Simulation summary

VW₂MoSi₈ (space group #123) by BEEF-vdW → ΔHf -0.38 eV/atom
MgMo₃S₄ (space group #2), interstitial H atom by r2SCAN with HSE06 band edges → zero-phonon line for hole capture in charge state -1 1.27 eV, relaxation energy E_rel (hole capture, initial charge -1) 0.36 eV, luminescence peak if a centre of charge -1 captures a hole radiatively 0.91 eV, 300 K emission peak width (FWHM) for capture of a VBM hole by the -1 charge state 0.34 eV
TaW₃Se₈ (space group #187), +1.6% biaxial strain in the (0001) plane by GFN1-xTB (tight binding) → mean density of states in a window of roughly ±0.4 eV centred on EF 0.296 states/eV per atom, E_strain 5.342 meV/atom, direction-averaged in-plane stress σip (positive for tension) 2.876 GPa
a-GeSbSe (atomic ratio Ge:Sb:Se = 25:16:59) by r2SCAN+rVV10 (remark: a learned potential made the glass; its conductivities tend to be high) → k_min(300 K) in the Cahill-Pohl model 0.29 W/m-K, high-temperature limit of the Cahill-Pohl minimum thermal conductivity 0.29 W/m-K, compressional wave velocity 2.37 km s⁻¹, shear wave speed 1.31 km s⁻¹
Ti₂TaPt₃ (space group #74) by DFT (r2SCAN) → N(EF) including spin-orbit coupling 0.62 per eV per atom, binding energy per atom relative to free atoms (SOC included) 6.25 eV/atom
SrNbO2 (space group P4/mmm) by DFT (r2SCAN) → mass per unit volume 6.05 g/cm3, signed distance to the hull of all other phases (positive above) 199 meV/atom, cohesive energy per atom 5.97 eV/atom, total DOS at the Fermi energy 0.36 per eV per atom
SrYAuTe₂S (space group #63) by r2SCAN+rVV10 → E_hull 98 meV/atom, cohesive energy per atom 4.54 eV/atom, mass per unit volume 6.73 g/cm3, heat of formation with spin-orbit effects included -1.497 eV/atom
Rb₂UI₅Cl (space group #107) by r2SCAN+U → largest local spin moment inside an integration sphere 1.91 Bohr magnetons
LiEuGdSe₃ (space group #12) by r2SCAN+rVV10 → ΔHf -2.05 eV/atom
BaYAu (space group P4/nmm) by DFT (r2SCAN) → average Bader volume per Ba atom 34.8 Å^3, average Bader volume per Y atom 19.5 Å^3, average Bader volume per Au atom 47.2 Å^3
geikielite (MgTiO3) (space group R-3) by PBEsol+DMFT → largest local d moment surviving at long times in the paramagnet 0.048 Bohr magnetons, maximum short-time (τ = 0) d-shell moment 1.168 Bohr magnetons
ordered VMo₀.₂₅W₀.₇₅ (space group #69) by r2SCAN+SOC → cell volume per atom 14.5 Å^3/atom
bismuth orthosilicate (110)/indium oxide (110) interface by r2SCAN+rVV10 with HSE06 band edges → valence band offset Ev(Bi₄Si₃O₁₂) − Ev(In₂O₃) 0.78 eV
chalcopyrite CuBSe₂, +3% uniaxial strain along [110], other dimensions held by DFT-PBEsol → static εr 11.1
CuNiP metallic glass (atomic ratio Cu:Ni:P = 63:15:22) by DFT (r2SCAN) (remark: a learned potential made the glass) → mass density ρm 7.606 g/cm3, average coordination number 11.207, average distance between bonded atoms 2.516 Å, energy of formation from the elements -0.081 eV/atom
KZn₄P₂As (space group #123), on the lattice of RbZn4P2As by DFT (r2SCAN) (remark: without LO-TO splitting) → highest phonon wavenumber at q = 0 (without LO–TO splitting) 309 cm^-1